Simulation summary

crystal & space group & method & result \\
\hline
plattnerite (plumbic oxide) & - & revPBE+D3 & volume of the unit cell (Z = 2) 87.18 Å³ \\
Tl$_2$Te$_3$ (dithallium tritelluride) & Pnma & DFT (r2SCAN) & volume of the unit cell 722.8 Å³; number of atoms in the cell 20 \\